Calculated properties

Task: estimate the r2SCAN meta-GGA result for MgRh<sub>4</sub> (121) [I4/m] (terminated by MgRh<sub>4</sub> over MgRh<sub>4</sub>).
Answer: E<sub>vac</sub> − E<sub>F</sub> 4.62 eV

Task: estimate the r2SCAN+rVV10 result for RbLuMnS<sub>3</sub> [Cmcm].
Answer: magnetic moment per atom 0.00 μB per atom

Q: What does r2SCAN meta-GGA give for Y2O2Te [P63/mmc]?
A: The average electron effective mass is 0.64 m0.

Q: What does r2SCAN+rVV10 give for ordered Ba<sub>0.5</sub>Ca<sub>0.5</sub>Te<sub>2</sub> [P4/nbm]?
A: The mean atomic volume is 34.6 A^3/atom.

Task: estimate the HSE06 + spin-orbit coupling result for n-type carriers in thorium titanate [C2/c].
Answer: S at carrier concentration 1e+18 cm⁻³ and T = 300 K -747 uV/K, S at carrier concentration 1e+19 cm⁻³ and T = 300 K -548 uV/K, S at carrier concentration 1e+20 cm⁻³ and T = 300 K -352 uV/K and S at carrier concentration 1e+21 cm⁻³ and T = 300 K -166 uV/K

Task: estimate the r2SCAN+rVV10 and r2SCAN result for AgInTeS [Cc].
Answer: Frohlich constant for electrons 0.237, electron polaron stabilization energy 6.1 meV, polaron effective mass m*<sub>p</sub> (electron) 0.098 m0, Fröhlich electron-phonon coupling parameter for holes 0.463, polaron binding energy E<sub>p</sub> (holes) 12 meV and averaged LO-phonon energy E<sub>LO</sub> 26 meV

Q: What does r2SCAN+U give for Mg2FeSbO6 [R3] (at 300 K)?
A: The frequency at 50% cumulative lattice thermal conductivity is 81 cm^-1 and the frequency at 90% cumulative lattice thermal conductivity is 161 cm^-1.

Q: What does r2SCAN+rVV10 give for ErCl3 [C2/m]?
A: The average QTAIM charge of Er is 2.12 e and the average QTAIM charge of Cl is -0.71 e.